| Crystal | Space group | System | Functional | Result |
|---|---|---|---|---|
| beta-Ga2O3 | C2/m | In on Ga's site next to interstitial Ga | PBE0 | transition level ε(+3/+1) measured from the VBM 3.93 eV |
| hexagonal La2O3 | P-3m1 | V_O–V_O center | HSE06 hybrid DFT | transition level ε(−3/−4) measured from the VBM 5.04 eV; transition level ε(−3/−4) measured down from the CBM 0.27 eV |